Computed values

Within r2SCAN, rhombohedral In2Pd2Mg3 [R-3m, No. 166] is found to have a λ at the reflectance dip of 650 nm and a reflectance R(λ_dip) of 57 %. tetragonal Sn3Ru4Mg [I4/mmm, No. 139] was studied in r2SCAN, where its λ at the reflectance dip equals 410 nm and its reflectance R(λ_dip) equals 37 %. cubic Cu3AsO4 [P-43m, No. 215] was studied in r2SCAN, where its λ at the reflectance dip equals 610 nm and its reflectance R(λ_dip) equals 16 %. EuCuOSe [P4/nmm] was studied in r2SCAN, where its λ at the reflectance dip equals 530 nm and its reflectance R(λ_dip) equals 15 %. Within r2SCAN, Sc2Zn3Ga2 [C2/m] is found to have a λ at the reflectance dip of 440 nm and a reflectance R(λ_dip) of 48 %. Within r2SCAN, cubic AuCuZrMg [F-43m, No. 216] is found to have a λ at the reflectance dip of 620 nm and a reflectance R(λ_dip) of 45 %. Within r2SCAN, CaNbPd6 [P4/mmm] is found to have a λ at the reflectance dip of 410 nm and a reflectance R(λ_dip) of 53 %. Within r2SCAN, Au5Zn4Ga [P4/mmm] is found to have a λ at the reflectance dip of 510 nm and a reflectance R(λ_dip) of 72 %. rhombohedral HfCaAs2 [R-3m, No. 166] was studied in r2SCAN, where its λ at the reflectance dip equals 420 nm and its reflectance R(λ_dip) equals 28 %. rhombohedral AlAu4AgMg2 [R-3m, No. 166] was studied in r2SCAN, where its λ at the reflectance dip equals 700 nm and its reflectance R(λ_dip) equals 74 %. Within r2SCAN, YBC [C2/m] is found to have a λ at the reflectance dip of 430 nm and a reflectance R(λ_dip) of 26 %. Within r2SCAN, tetragonal Rh2TaCa [P4/mmm, No. 123] is found to have a λ at the reflectance dip of 610 nm and a reflectance R(λ_dip) of 42 %. TiTeSe [P3m1] was studied in r2SCAN+rVV10, where its λ at the reflectance dip equals 460 nm and its reflectance R(λ_dip) equals 32 %. Within r2SCAN, cubic dinickel phosphide [Fm-3m, No. 225] is found to have a λ at the reflectance dip of 570 nm and a reflectance R(λ_dip) of 39 %. monoclinic PtPdSr2 [P21/m, No. 11] was studied in r2SCAN, where its λ at the reflectance dip equals 530 nm and its reflectance R(λ_dip) equals 40 %. Within r2SCAN, Cu3Au-type Ir3Zr is found to have a λ at the reflectance dip of 530 nm and a reflectance R(λ_dip) of 47 %.